Simulation summary

- PdHg$_2$Rb$_2$Br$_8$ in C2/m: r2SCAN+rVV10 4p orbital population per Rb atom (occupied states) 6.0, DOS-weighted average of E − E$_{VBM}$ over occupied Rb 4p states -9.66 eV, 5d orbital population per Hg atom (occupied states) 9.9, DOS-weighted average of E − E$_{VBM}$ over occupied Hg 5d states -6.30 eV, 4d orbital population per Pd atom (occupied states) 8.9, DOS-weighted average of E − E$_{VBM}$ over occupied Pd 4d states -1.43 eV
- MnTiSi$_4$ in F222, j: 1.0, double counting: fixed, bands: pbesol, kelvin: 600: PBEsol+DMFT at 600 K with J = 1 eV and a fixed double counting magnetic-ion character at the poorer band edge in DMFT, set to 0 if gapless or if a wide band determines the gap 0.00 %
- TiAs2O7 in C2/c, (100) surface: r2SCAN+rVV10 surface ionization potential 9.2 eV
- Nb2VN3 in Cm, +1.2% uniaxial strain along [100]: r²SCAN average volume per atom 10 Å³ per atom
- Ti$_3$B$_4$ in Immm: HSE06 + SOC undoped electrical conductivity over relaxation time along the c axis at 300 K 220 ×10¹⁸ per Ω m s, undoped electrical conductivity over relaxation time along the c axis at 600 K 230 ×10¹⁸ per Ω m s, undoped electrical conductivity over relaxation time along the c axis at 900 K 240 ×10¹⁸ per Ω m s
- selenium monosulfide (SeS) in C2: r2SCAN+rVV10 and r2SCAN elastic tensor component C$_{46}$ 0.1 GPa
- Cr$_2$Sc$_2$Ba$_3$As$_2$O$_5$ (103) surface in I4/mmm, terminated by Ba over CrO (out of CrO$_2$) and As and, on the other side, terminated by O (out of CrO$_2$) over Sc and O: r²SCAN γ$_{avg}$ 0.94 J/m^2, mean tensile surface stress averaged over in-plane directions 1.1 N/m
- Zn$_3$AgCa$_3$ in C2/m: r²SCAN imaginary part of the interband dielectric function at 0.5 eV 93, imaginary part of the interband dielectric function at 0.75 eV 52, imaginary part of the interband dielectric function at 1 eV 30, imaginary part of the interband dielectric function at 1.25 eV 23, imaginary part of the interband dielectric function at 1.5 eV 16, imaginary part of the interband dielectric function at 2 eV 8.7
- GaAgTeSe in Cc: HSE average volume per atom 28 Å³ per atom
- ZrAl$_3$(001)/CaF$_2$(111) interface: r2SCAN+rVV10 (remark: this method failed a lab check: work of separation) work of separation 0.488 J/m^2
- SrAgCu2Sb2 in P-3m1: vdW-DF-cx DOS near E$_F$ (about ±0.4 eV) 0.398 states/eV per atom
- BaLaZnRuO6 in P1: r²SCAN dE_g/dP -9.5 meV/GPa, calculated band-gap deformation potential dE_g/d ln V 1.42 eV, calculated derivative of the smallest direct gap with respect to ln V 1.01 eV, normalized volume derivative of the magnetic moment, (V/M)(dM/dV) 0.14, bulk modulus 150 GPa